First-principles data

amorphous Fe75B15Hf10 / r2SCAN (remark: a learned potential made the glass) / harmonic phonon specific heat at 100 K: 0.199 J g⁻¹ K⁻¹ / harmonic phonon specific heat at 150 K: 0.272 J g⁻¹ K⁻¹ / harmonic phonon specific heat at 200 K: 0.313 J g⁻¹ K⁻¹ / harmonic phonon specific heat at 250 K: 0.338 J g⁻¹ K⁻¹ / harmonic phonon specific heat at room temperature: 0.355 J g⁻¹ K⁻¹ / harmonic phonon specific heat at 400 K: 0.373 J g⁻¹ K⁻¹
amorphous Fe79B16C5 (at.%) / r2SCAN (remark: a learned potential made the glass) / harmonic phonon specific heat at 500 K: 0.505 J g⁻¹ K⁻¹ / harmonic phonon specific heat at 600 K: 0.514 J g⁻¹ K⁻¹
amorphous (SnO2)0.675(Al2O3)0.199(Ga2O3)0.126 / r2SCAN+rVV10 (remark: a learned potential made the glass) / harmonic phonon specific heat at 500 K: 0.546 J g⁻¹ K⁻¹ / harmonic phonon specific heat at 600 K: 0.567 J g⁻¹ K⁻¹
amorphous In85Zn15 oxide / r2SCAN+rVV10 (remark: a learned potential made the glass) / harmonic phonon specific heat at 500 K: 0.425 J g⁻¹ K⁻¹ / harmonic phonon specific heat at 600 K: 0.436 J g⁻¹ K⁻¹